Calculated properties

Y2ScRh3Ni3In3 (Imm2), +1% biaxial strain in the (010) plane / r2SCAN / V/N: 17.2 Å3/atom
SrBiSb (Cmcm, No. 63) / r2SCAN+rVV10 / ε2^inter(3 eV): 9.2 / ε2^inter(5 eV): 7.2
ordered Sr₀.₅Ca₁.₅Ge (Pmc2₁, No. 26) / r2SCAN / stiffness coefficient c11: 72.0 GPa / stiffness coefficient c12: 30.2 GPa / stiffness coefficient c13: 19.1 GPa / stiffness coefficient c22: 65.9 GPa / stiffness coefficient c23: 20.8 GPa / stiffness coefficient c33: 60.4 GPa
beryllium monoxide (Pm3̄n, No. 223) / evGW0@r2SCAN / computed VBM–CBM gap: 7.98 eV [measured: BeO (P63mc): band gap = 10.5 eV]